Calculated properties

formula & space group & theory & remark & result \\
\hline
orthorhombic Ni3Pd3Pt2 & Pmmm, No. 47 & HISS & doubtful: the cell isn't fully relaxed; another spin order may be lower & magnetic moment 5.19 μB per formula unit \\
CaCu2S2 & P-3m1 & HSE06 hybrid DFT & - & magnetic moment 0.00 μB per formula unit \\
tetragonal Al7Co2Fe5 & P4/mmm, No. 123 & r2SCAN meta-GGA & - & magnetic moment 0.00 μB/formula unit \\
NbWB2 & Amm2 & r2SCAN meta-GGA & - & magnetic moment per formula unit 0.00 μB \\